Computed values

1. Cs2ZnMn2Se4 (space group P42/nnm): r2SCAN+rVV10 density 4.87 g/cm³, energy relative to competing phases 28 meV per atom, cohesive energy of the solid 3.49 eV atom⁻¹
2. InSn2Ta3O10 (space group #123): r2SCAN density 7.48 g/cm³, energy relative to competing phases 205 meV per atom, cohesive energy of the solid 6.15 eV atom⁻¹
3. CsAgCl2 (space group #67): r2SCAN density 3.99 g/cm³
4. NaLu5S8 (space group #10): r2SCAN density 5.89 g/cm³, cohesive energy of the solid 5.54 eV atom⁻¹